DFT results

When a random substitutional alloy of SrScTbS4 (space group Pnma) is calculated with HSE06 (remark: 4f levels left out), the calculated E_gap is 2.5 eV. We ran rev-vdW-DF2 on the (010) surface of PbO2 (space group Pnnm) (12.5 Å film) and found that its calculated E_gap is 0.3 eV. In experiments on bulk PbO2 (β, P42/mnm), the optical gap is 1.7 eV. When orthorhombic CaW2O2(PO4)2 (space group Fddd) is calculated with r2SCAN+U, the splitting between spin-up and spin-down bands averaged over the top 1 eV of filled states is 0.600 eV, the avg. spin splitting (CBM to CBM + 1 eV) is 0.26 eV and the ΔE (lowest non-altermagnetic order minus lowest altermagnetic order) is 1.4 meV per magnetic atom. When rhombohedral V2Mo2O11 (space group R-3m) is calculated with r2SCAN+U, the calculated density is 3.70 g/cm3 and the energy relative to the most stable decomposition products is 106 meV atom⁻¹. We ran r2SCAN + spin-orbit coupling on holes in SrZnOTe (space group P63mc) and found that its maximum power factor per unit relaxation time (PF/τ) at 300 K is 5.6 ×10¹⁰ W/(m K² s), its maximum power factor per unit relaxation time (PF/τ) at 600 K is 12 ×10¹⁰ W/(m K² s) and its maximum power factor per unit relaxation time (PF/τ) at 900 K is 19 ×10¹⁰ W/(m K² s). We ran r2SCANh on NaCu2VS4 (space group P-42m) and found that its calculated minimum direct band gap is 1.996 eV. When orthorhombic Ra3CaO4 (space group Cmmm) is calculated with optB86b-vdW, the ΔHf is -2.6 eV per atom. When monoclinic KH7C3O3 (space group C2/m) is calculated with r2SCAN+rVV10, the 2p-projected electron count per O site in the occupied bands is 4.8 and the occupied O 2p band center relative to the valence band maximum is -3.23 eV. We ran r²SCAN on monoclinic Na2MnSnSTe3 (space group Cm) and found that its magnetization M is 0.6 μB/atom. When LiNbFe2P2 (space group P4/nmm) is calculated with r²SCAN, the magnetization M is 0.0 μB/atom. When orthorhombic Sr3Pd3Sn (space group Cmcm) is calculated with r²SCAN, the resistivity × MFP, worst axis is 67.0 ×10⁻¹⁶ Ω m². We ran SCAN on double perovskite La2FeCoO6 (space group R-3) and found that its magnetization M is 0.5 μB/atom. When Hg3Zn2SeTe4 (space group Imm2) is calculated with HSE06, the ΔHf is -0.4 eV per atom. When tetragonal Ca2YZn2 (space group P4/mbm) is calculated with r²SCAN, the absorption cross section per particle volume (C_abs/V) for a small sphere immersed in water, 400 to 700 nm is 26 μm²/μm³ and the absorption cross section per particle volume (C_abs/V) for a small sphere immersed in water, 700 to 1350 nm is 5.5 μm²/μm³. When Cd2SiS4 (space group I-42m) is calculated with r2SCAN+rVV10, the ΔE_hull is 7 meV atom⁻¹, the cohesive energy is 3.61 eV per atom and the calculated density is 3.73 g/cm3. When tetragonal Cu2MnGaTe4 (space group I-42m) is calculated with HSE06, the calculated Eg (one spin channel) is 1.65 eV. When LuMn2Si2 (space group I4/mmm) is calculated with LDA, the density of states N(E) averaged over approximately EF ± 0.2 eV is 0.539 states/eV per atom, the spin polarization ratio near the Fermi energy is 13.71 % and the largest atomic spin magnetic moment is 1.596 μ_B. We ran r2SCAN+rVV10 on tetragonal Ca2Sc2Sb2P (space group I4/mmm) and found that its NN Sc–P separation is 2.43 Å, its NN Ca–P separation is 2.77 Å and its NN Ca–Sb separation is 3.16 Å. We ran r2SCAN with HSE06 band edges on Ba on K's site in KAgO (space group I4/mmm) (in the growth that favours it most) (remark: further charges may be stable) and found that its defect formation energy of the 0 charge state for EF at the valence band edge is 2.10 eV. When hexagonal zinc telluride (space group P63mc) is calculated with r²SCAN (remark: signs depend on the cell's orientation), the d33 coefficient for second-harmonic generation is 60.2 pm/V and the d31 coefficient for second-harmonic generation is -27.9 pm/V. When orthorhombic CdHgSTe (space group Pmm2) is calculated with Stillinger-Weber (force field) (remark: without LO-TO splitting), the highest-frequency Γ mode without LO–TO splitting is 367 1/cm. When substitutional iron on the titanium site in melt-quenched amorphous Ti33.33O66.67 (at.%) is calculated with HSE06 (remark: this method missed its lab check; a learned potential made the glass), the trap level σ over sites (vertical transition 0 → -1, energies from Ev) is 0.24 eV, the trap level σ over sites (vertical transition -1 → 0, energies from Ev) is 0.06 eV, the trap level σ over sites (vertical transition -1 → -2, energies from Ev) is 0.07 eV and the trap level σ over sites (vertical transition -2 → -1, energies from Ev) is 0.17 eV. We ran GFN1-xTB (tight binding) on triclinic SnGe7Si4 (space group P1) and found that its volume is 24 A^3/atom. We ran r2SCAN+rVV10 on monoclinic Y6SnTe3S2 (space group C2/m) and found that its 4d-projected electron count per Y site in the occupied bands is 2.1, its centroid of the occupied Y 4d PDOS (EF = 0) is -3.29 eV, its 5s-projected electron count per Sn site in the occupied bands is 1.3, its centroid of the occupied Sn 5s PDOS (EF = 0) is -7.85 eV, its 5p-projected electron count per Sn site in the occupied bands is 3.2 and its centroid of the occupied Sn 5p PDOS (EF = 0) is -2.09 eV.